Simulation summary

When BaYAgTe3 (Cmcm) is calculated with derived from a calculation of effective masses (r²SCAN on HSE06+D3's structure, without spin-orbit coupling), the r2SCAN-calculated electron vs. hole anisotropy contrast is 1.1.